According to r²SCAN, the (001) facet of Mo3 Nb2 W2 (space group C2/m, No. 12) (14.1 Å thick) has an E_surf of 3.51 J/m^2.